DFT results

compound; space group; method; remark; result
cubic Hg1 N1 Th3; Pm3̄m; r2SCAN meta-GGA; -; "unit cell volume 123.9 Å³; number of atoms in the cell 5"
chalcopyrite BeSnP₂; -; r2SCAN meta-GGA; -; "unit cell volume 318.4 Å³; number of formula units Z 4"
orthorhombic Bi1 La1 O4 Zn1; Pca2₁; r2SCAN+rVV10; -; "conventional cell volume (28 atoms) 423.4 Å³; volume per atom 15.12 Å³"
cubic K2 S1; Fm3̄m; PET-OMat-S (machine-learned potential); -; "volume of the unit cell 416.8 Å³; number of atoms in the cell 12"
triclinic Be1 P1 Sb3 Si2 Zn1; P1; PET-OMat-S (machine-learned potential); -; "volume of the unit cell 193.3 Å³; number of atoms in the cell 8; volume per atom 24.16 Å³"
monoclinic Ce2 Na3 Se6 Ti1; C2/m; r2SCAN+rVV10; -; "unit cell volume 609.6 Å³; number of formula units Z 2"
monoclinic Fe1 Ni1 Pt2; C2/m; HSE12s; doubtful: the cell isn't fully relaxed; unit cell volume (8 atoms) 115.1 Å³
monoclinic Ag3 Ni3 Sn2; Pm; PET-OMat-S (machine-learned potential); -; "volume of the unit cell 129.7 Å³; number of atoms in the cell 8"
Fr2Cr3Se6; C2/m; r2SCAN+rVV10; -; "unit cell volume 605.9 Å³; number of formula units Z 2; volume per atom 27.54 Å³"
orthorhombic As1 B2 N1; Amm2; r2SCAN+D3(BJ); -; "volume of the unit cell 326.4 Å³; number of formula units Z 6"
tetragonal Hg2 S1 Se1; P4̄m2; r2SCAN meta-GGA; -; "volume of the unit cell 111.6 Å³; number of formula units Z 1"
rhombohedral LiNbO₃; R3c; r2SCAN+rVV10; -; unit cell volume (hexagonal axes, Z = 6) 313.8 Å³
monoclinic ordered AlP₀.₆As₀.₄; Cm; PET-OMat-S (machine-learned potential); -; "cell volume 437.7 Å³; number of atoms in the cell 20"
GeSi4; R3m; DFT (PBEsol); -; "unit cell volume (hexagonal axes) 615.7 Å³; number of formula units Z 6; volume per atom 20.52 Å³"
Ti3Nb2Mn5; R-3m; r2SCAN meta-GGA; -; "cell volume (hexagonal axes) 410.1 Å³; number of formula units Z 3"
trigonal Hf3 Sc1 Zn8; P3m1; r2SCAN meta-GGA; -; unit cell volume (12 atoms) 194.8 Å³